Calculated properties

Crystal & Symmetry & Functional & Total magnetic moment per atom [Bohr magnetons per atom] \\
\hline
orthorhombic aluminum zirconium molybdenum sulfide AlZrMoS5 & Imm2 & r2SCAN+rVV10 & 0.00 \\